Compound; Space group; Functional; Calculated band gap [eV]
Al2NAs; R-3m; GGA-PBEsol; 0.00